Computed values

Al0.889Ga0.111Sb (No. 216), randomly mixed alloy
functional: r²SCAN+rVV10
mean nearest neighbour distances (Ga–Sb): 2.65 Å
mean nearest neighbour distances (Al–Sb): 2.67 Å